Simulation summary

## BaSrCa2O4 [P4/mmm]
SevenNet-0 (machine-learned potential) results
remark: doubtful: the cell and its end members may not have kept one structure
ΔE_mix vs. Pm-3m BaSr3O4 and Pm-3m BaCa3O4: 13.57 meV atom⁻¹